DFT results

Zr6CuPb2 (P-62m)
functional: r2SCAN
volume of the conventional unit cell (Z = 1): 201.1 Å³
volume per atom: 22.34 Å³

YPd2Al2 (No. 129)
functional: r2SCAN
unit cell volume (Z = 2): 183.8 Å³
volume per atom: 18.38 Å³

Ba2MgCdPt4In2 (No. 21)
functional: SevenNet-0 (machine-learned potential)
volume of the conventional unit cell: 485.6 Å³
number of formula units Z: 2

Si6GeCSn4 (No. 5)
functional: PET-OMat-S (machine-learned potential)
cell volume (24 atoms): 556.5 Å³